Simulation summary

- Zr₅GaS₈ (C2/m): r²SCAN single-crystal elastic constant C44 28.3 GPa, single-crystal elastic constant C55 27.1 GPa, single-crystal elastic constant C66 34.3 GPa, single-crystal elastic constant C15 1.5 GPa, single-crystal elastic constant C25 1.8 GPa, single-crystal elastic constant C35 8.3 GPa